r2SCAN+rVV10 gives monoclinic Ge$_{2}$IrTe$_{2}$Se$_{2}$ (space group C2/m) a zz component of the Ge electric-field-gradient tensor in its principal axis system of -12.4 ×10²¹ V/m², an electric field gradient asymmetry η at the germanium nucleus of 0.09, an unsigned quadrupole coupling constant (QCC) of Ge of 58.7 MHz, a Ge NQR frequency ν$_{NQR}$ (highest line) of 9.78 MHz, a zz component of the Te electric-field-gradient tensor in its principal axis system of 25.3 ×10²¹ V/m² and an electric field gradient asymmetry η at the tellurium nucleus of 0.72.
HSE predicts that monoclinic Zn$_{2}$NiSeO$_{6}$ (space group C2/c) has a theoretical minimum direct band gap of 2.74 eV.
r²SCAN gives Cr3Si (space group Pm-3n) a lowest optical-branch frequency at the BZ center (negative for an imaginary mode) of 221.9 cm^-1.
r²SCAN gives rhombohedral Sr$_{6}$Cr$_{9}$O$_{2}$S$_{22}$ (space group R$\bar{3}$) (at 300 K) a Λ$_{median}$ of heat-carrying phonons of 13 nm, a median phonon group velocity (heat-carrying modes) of 2.0 km/s and a thermal-conductivity-weighted median phonon lifetime of 5.1 ps.